First-principles data

## bilayer of GeSe
r²SCAN+rVV10 results
remark: this method failed a lab check: normal stiffness
out-of-plane interlayer force constant per unit area: 84.4 GPa/nm

## bilayer Bi
r²SCAN+rVV10 results
remark: this method failed a lab check: normal stiffness
out-of-plane interlayer force constant per unit area: 59.6 GPa/nm